Within r2SCAN with HSE06's shift, melt-quenched amorphous Ge–Te–S (42 at.% Ge, 30 at.% Te and 28 at.% S) (remark: a learned potential made the glass) is found to have a n at 1550 nm of 3.649.
V3Rh2Pt (P4/mmm, #123) was studied in r²SCAN, where its maximum sphere-projected spin moment equals 0.80 μB.